DFT results

Within Boltzmann equation in the hybrid HSE06, BeGa2O4 [R-3, no. 148] is found to have a wave-like tunneling fraction of κL at 300 K from the Boltzmann transport equation with HSE06 of 3.00 %, a ratio of κL along the most conductive direction to that along the least conductive at 300 K (Boltzmann transport, HSE06) of 1.65, a lowest principal lattice thermal conductivity κ_lat at T = 300 K with the HSE06 hybrid functional of 13.1 W/(m·K), an average phonon linewidth-to-frequency ratio at 300 K from the Boltzmann transport equation with HSE06 of 0.70 % and an orientationally averaged κph at T = 300 K from the BTE with HSE06 force constants of 15.98 W/(m·K).